Simulation summary

## ScTiCoIn [No. 99]
PBEsol+DMFT results
Sommerfeld constant: 13.848 mJ/(mol K²)

## YPd$_2$Ga [No. 225]
PBEsol+DMFT results
Sommerfeld constant: 4.788 mJ/(mol K²)